a-Al-La-B-O-N (cation ratio Al:La:B = 58:36:6, N/(N+O) = 0.39) by r²SCAN+rVV10 (remark: a learned potential made the glass) -> density 4.565 g/cm^3, Young's modulus E 106.918 GPa, avg. CN of cations 4.873, mean nearest-neighbour bond distance 2.155 Å, energy of formation from the elements -2.560 eV atom⁻¹